DFT (PBEsol) predicts that Al3Cu2Ca in P6/mmm, No. 191 has a volume of the conventional unit cell (Z = 1) of 100.6 Å³.

r2SCAN+rVV10 gives CsCuZrTeSe2 in Cmcm a volume of the conventional unit cell of 697.0 Å³ and a number of atoms in the cell of 24.

rev-vdW-DF2 predicts that AlB2-type NbB2 has a volume of the conventional unit cell (3 atoms) of 27.73 Å³.

DFT (r2SCAN) predicts that AlLiF4 in Cmc21, No. 36 has a volume of the conventional unit cell (Z = 4) of 266.4 Å³.

HSEsol+SOC predicts that Lu2TeS in R3m, No. 160 has a volume of the conventional unit cell (hexagonal axes) of 268.4 Å³ and a number of formula units Z of 3.

DFT (r2SCAN) gives monoclinic MoGd2O6 a volume of the conventional unit cell of 952.6 Å³ and a number of formula units Z of 8.

MACE-MPA-0 (machine-learned potential) predicts that Sn2Ni2TaY in R3m, No. 160 has a volume of the conventional unit cell (hexagonal axes, 18 atoms) of 353.1 Å³.

DFT (r2SCAN) predicts that GaCo2Ge in Fm-3m, No. 225 has a volume of the conventional unit cell of 188.6 Å³, a number of atoms in the cell of 16 and a volume per atom of 11.79 Å³.